Simulation summary

Within r2SCAN with spin-orbit coupling, by independent particles and with the shift to HSE06's gap, at long wavelengths, LiSb(CO₃)₂ [R3̄, no. 148] (gap: HSE06, wavelength: 589, thickness: 500) is found to have an index of refraction n(λ → ∞) at the independent-particle level with spin-orbit effects of 1.99 and a static birefringence Δn (IPA, with SOC) of 0.265.